{"compound": "K2NaMnO4", "space_group": "#70", "system": "(111) facet, terminated by O over K and MnO", "method": "r2SCAN+U", "energy of occupied surface states above the valence band maximum [eV]": 0.60, "azimuthally averaged tensile surface stress [N/m]": 0.0}
{"compound": "AgVP2S6", "space_group": "#13", "method": "r2SCAN+rVV10 and PBEsol+U", "low-frequency dielectric constant": 14}
{"compound": "laurionite (Pb(OH)Cl)", "experiment": "density = 6.24 g/cm³ (laurionite, specific gravity)", "method": "r2SCAN", "shear modulus G [GPa]": 11.3, "elastic modulus (E) [GPa]": 30.4, "Poisson's ratio": 0.35, "crystal density [g/cm³]": 6.12, "bulk modulus [GPa]": 33.2, "universal anisotropy": 0.73}
{"compound": "CrVMoO7", "space_group": "#2", "method": "r2SCAN+U and HSE06", "position of the strongest infrared absorption band [cm⁻¹]": 798, "intensity of the strongest infrared line [km/mol]": 3170, "total intensity of the IR-active modes [km/mol]": 11620, "highest polar LO phonon frequency [cm⁻¹]": 1041}
{"compound": "Eu2BrClF2", "space_group": "#99", "system": "at 600 K", "method": "r2SCAN", "phonon thermal conductivity along the a axis [W m⁻¹ K⁻¹]": 1.3, "phonon thermal conductivity along b [W m⁻¹ K⁻¹]": 1.3, "κ_lat (c axis) [W m⁻¹ K⁻¹]": 0.64}
{"compound": "YInSn2", "space_group": "P4/mmm", "system": "(221) surface", "method": "PBEsol", "work function Φ [eV]": 3.9}
{"compound": "BaS4O13", "space_group": "#15", "method": "r2SCAN", "E_f [eV/atom]": -1.6}
{"compound": "YBiMg2O6", "space_group": "#146", "method": "r2SCAN", "highest polar LO phonon frequency [cm⁻¹]": 652}
{"compound": "Na2MnP2O7", "space_group": "#2", "method": "r2SCAN+U", "average partial charge on sodium by Bader partitioning [e]": 0.90, "average partial charge on manganese by Bader partitioning [e]": 1.62, "average partial charge on phosphorus by Bader partitioning [e]": 3.87, "average partial charge on oxygen by Bader partitioning [e]": -1.59}
{"compound": "TaPtIn", "space_group": "#216", "method": "PBEsol", "remark": "doubtful", "average high-frequency dielectric constant": 21.60, "directionally averaged long-wavelength refractive index": 4.647}
{"compound": "AgBi2Se3Cl", "space_group": "P21/m", "method": "HSE06+SOC", "carrier concentration n = p in the undoped material at 600 K [per cm³]": 3.5e+16, "carrier concentration n = p in the undoped material at 900 K [per cm³]": 1.1e+18}
{"compound": "Y3Sc2InN6", "space_group": "#12", "method": "PBEsol", "frequency of the lowest Γ-point optical mode (negative values denote imaginary frequencies) [cm⁻¹]": -48.91}
{"compound": "NaMnPuBr6", "space_group": "#163", "method": "r2SCAN+U+rVV10 shifted to the HSE06 gap", "photon energy at which the direct absorption coefficient reaches 1 μm⁻¹ [eV]": 4.68, "computed offset of the absorption onset above the band gap [eV]": 1.31, "photon energy at which the direct absorption coefficient reaches 10 μm⁻¹ [eV]": 5.57, "direct contribution to the absorption coefficient at 589 nm [per μm]": 0.00, "theoretical maximum power conversion efficiency of a 0.5 μm thick solar cell from direct absorption [%]": 0.3}
{"compound": "Ca2Pd3Au4", "space_group": "#69", "method": "r2SCAN", "volume per atom [Å³/atom]": 19}
{"compound": "LiCu3S2", "space_group": "#72", "method": "r2SCAN", "energy above the convex hull [meV/atom]": 54, "E_coh [eV/atom]": 3.69, "crystal density [g/cm³]": 4.07}
{"compound": "SnTeO4", "space_group": "Pnc2", "method": "HSE06", "ε_∞": 4.91, "refractive index": 2.22, "birefringence δ": 0.176, "reflectivity below the band gap": 0.143, "electronic dipole polarizability [Å³ per formula unit]": 10.8}
{"compound": "Ta8W", "space_group": "#139", "method": "PBEsol+SOC", "phonon cutoff energy [meV]": 22}
{"compound": "ZB GaAs", "system": "pair made of Sn on the Ga site and In on the Ga site", "method": "r2SCAN", "lowest total energy found for defects 5.67 Å apart minus that of the nearest pair in the +1 charge state [eV]": -0.01}
{"compound": "RbCdAsO4", "space_group": "P21/m", "method": "r2SCAN", "splitting of the top two valence bands [eV]": 0.00}
{"compound": "ZnAlSbTe", "space_group": "R3m", "method": "HSE06", "computed energy gap [eV]": 2.0}
{"compound": "Ti2VPt5", "space_group": "#72", "system": "u: 5.9, double counting: fixed, bands: r2scan, kelvin: 600", "method": "r2SCAN+DMFT at 600 K with U = 5.9 eV and a fixed double counting", "magnetic-ion contribution to the states at the poorer edge of the DMFT gap (0 if there is no gap or a wide band sets it) [%]": 0.00}
{"compound": "SmPS4", "space_group": "#142", "system": "at 300 K", "method": "r2SCAN", "phonon thermal conductivity along the a axis [W m⁻¹ K⁻¹]": 1.9, "phonon thermal conductivity along b [W m⁻¹ K⁻¹]": 1.9, "κ_lat (c axis) [W m⁻¹ K⁻¹]": 2.1}
{"compound": "La3RuIn", "space_group": "#62", "method": "r2SCAN", "crystal density [g/cm³]": 6.50, "E_coh [eV/atom]": 4.53, "electronic density of states at the Fermi level N(E_F) [per eV per atom]": 0.508}
{"compound": "Pd3AgTe", "space_group": "#11", "method": "r2SCAN", "real part of the dielectric constant at a wavelength of 633 nm": -3.6, "imaginary dielectric function ε_2(633 nm)": 21}
{"compound": "Cu2GeTeS2", "space_group": "#44", "system": "Co on the Cu site", "method": "the study of a defect (r2SCAN, along one configuration coordinate)", "defect emission linewidth (FWHM) at room temperature [eV]": 0.19, "Huang–Rhys parameter S of the defect center": 4.7}
{"compound": "chalcopyrite LiAlTe2", "system": "Te-on-Al antisite", "method": "r2SCAN+rVV10 with HSE06 band edges", "ε(2-/-) − E_v [eV]": 2.44, "E_c − ε(2-/-) [eV]": 0.64, "ε(3-/2-) − E_v [eV]": 2.67, "E_c − ε(3-/2-) [eV]": 0.41}
{"compound": "SrZn2As2", "space_group": "#164", "method": "PBEsol", "volume per atom [Å³/atom]": 22}
{"compound": "PtSe2", "space_group": "P-3m1", "method": "HSE06", "remark": "it relaxed far from the starting structure", "maximum phonon frequency at Γ with the non-analytical term correction [cm⁻¹]": 243}
{"compound": "Fe2YO", "space_group": "Imma", "system": "-1% uniaxial strain along [010]", "method": "PBEsol", "volume per atom [Å³/atom]": 14}
{"compound": "a-HfO2-ZnO (30 mol% ZnO, balance HfO2)", "method": "r2SCAN+rVV10", "remark": "a learned potential made the glass; this method failed its lab check; its conductivities tend to be low", "vibrational thermal conductivity at 600 K in the Allen–Feldman model [W m⁻¹ K⁻¹]": 0.978}
{"compound": "Ho(IO3)3", "space_group": "#14", "method": "r2SCAN", "splitting of the top two valence bands [eV]": 0.00}
{"compound": "SrPbTi2O6", "space_group": "C2/m", "method": "HSE06", "a-axis lattice constant [Å]": 17.39, "cell parameter along the b axis [Å]": 3.767, "cell parameter along the c axis [Å]": 12.31}